Calculated properties

SrIn₂I₄ (strontium indium iodide) in No. 12, (010) plane strained biaxially by -0.8%
functional: r2SCAN+rVV10
lowest Γ-point phonon frequency excluding acoustic modes (imaginary reported as negative): 26.08 cm⁻¹

MnNi₄Ga₃ intermetallic in No. 166
functional: r²SCAN
lowest Γ-point phonon frequency excluding acoustic modes (imaginary reported as negative): 81.25 cm⁻¹

MgYAlSn2 in P3m1, on the lattice of MgYAlGe2
functional: r²SCAN
lowest Γ-point phonon frequency excluding acoustic modes (imaginary reported as negative): 103.9 cm⁻¹

HgGa₄P₄Se in No. 160, (0001) plane strained biaxially by +0.75%
functional: r²SCAN
lowest Γ-point phonon frequency excluding acoustic modes (imaginary reported as negative): 24.04 cm⁻¹

Mg₅SnSe₄Te₂ in No. 25
functional: PET-OMAD-S (machine-learned potential)
lowest Γ-point phonon frequency excluding acoustic modes (imaginary reported as negative): -76.09 cm⁻¹

Cd₂Ge₂AsP₃ in No. 5, under uniaxial strain of +1% in the [100] direction
functional: r²SCAN
lowest Γ-point phonon frequency excluding acoustic modes (imaginary reported as negative): 59.41 cm⁻¹

Fr2Cs3NaH6 in Cm
functional: HISS
lowest Γ-point phonon frequency excluding acoustic modes (imaginary reported as negative): -123.6 cm⁻¹

Pb₄SnSe₂Te₃ in No. 160, -4.5% (0001) biaxial strain, out-of-plane dimension fixed
functional: GGA-PBEsol
lowest Γ-point phonon frequency excluding acoustic modes (imaginary reported as negative): 39.55 cm⁻¹

SrPt₃Zn₂ intermetallic in No. 191
functional: SevenNet-0 (machine-learned potential)
lowest Γ-point phonon frequency excluding acoustic modes (imaginary reported as negative): 18.81 cm⁻¹

Ra3Sr3Te2O4 in P-1
functional: r²SCAN
lowest Γ-point phonon frequency excluding acoustic modes (imaginary reported as negative): 30.40 cm⁻¹
mean high-frequency relative permittivity: 4.277
orientationally averaged refractive index in the long-wavelength limit: 2.068

PdCuZn2 in Fm-3m
functional: GAM
lowest Γ-point phonon frequency excluding acoustic modes (imaginary reported as negative): 144.3 cm⁻¹

RbMgInBr₆ (rubidium magnesium indium bromide) in No. 149
functional: HSE
lowest Γ-point phonon frequency excluding acoustic modes (imaginary reported as negative): 42.01 cm⁻¹